Simulation summary

Q: What does DFT (r2SCAN) give for quartz-type BPO4 (P3121)?
A: The m_h* (ab plane) is 7.5 m₀ and the c-axis hole effective mass is 2.1 m₀.

Task: estimate the DFT (r2SCAN) result for LiCmSe₂ (I4₁/amd, No. 141).
Answer: m_h* (ab plane) 0.93 m₀ and c-axis hole effective mass 0.99 m₀

Q: What does r2SCAN+U give for iron vanadium oxide (Fe₂V₃O₈) (Cmc2₁, No. 36)?
A: The hole effective mass along b is 4.3 m₀ and the hole effective mass along [100] is 7.7 m₀.

Task: estimate the r2SCAN+rVV10 result for C₇H₆N₂ (P2₁, No. 4).
Answer: hole effective mass along b 4.4 m₀, effective hole mass 7° away from the [101] direction 8.1 m₀ and effective hole mass 6° away from the [101̄] direction 41 m₀